Simulation summary

formula, symmetry, functional, result
HfZr4, Imma, DFT-r2SCAN, elastic constant (C11) 158 GPa; elastic constant (C12) 55.0 GPa; elastic constant (C13) 83.4 GPa; elastic constant (C22) 200 GPa; elastic constant (C23) 37.2 GPa; elastic constant (C33) 174 GPa
LaZrNi₄Ga₂, P6̄m2, DFT-r2SCAN, elastic constant (C11) 192 GPa; elastic constant (C12) 116 GPa; elastic constant (C13) 75.8 GPa; elastic constant (C33) 149 GPa; elastic constant (C44) 26.7 GPa
Pd₅GaBi, P4/mmm, DFT-r2SCAN, elastic constant (C11) 178 GPa; elastic constant (C12) 114 GPa; elastic constant (C13) 122 GPa; elastic constant (C33) 191 GPa; elastic constant (C44) 67.5 GPa; elastic constant (C66) 62.7 GPa
LaRuGeSi, P2₁/m, DFT-r2SCAN, elastic constant (C44) 58.1 GPa; elastic constant (C55) 56.5 GPa; elastic constant (C66) 73.2 GPa; elastic constant (C15) -12.9 GPa; elastic constant (C25) 17.5 GPa; elastic constant (C35) -21.0 GPa